* m-hafnium oxide, Cu–N defect pair (Cuᵢ–N_O): HSE (remark: the host may rearrange around N_O–Cu_i(-2)) binding energy for N_O′ + Cuᵢ′ ⇌ (N_O-Cuᵢ)′′ (energy cost of separating the pair) 0.11 eV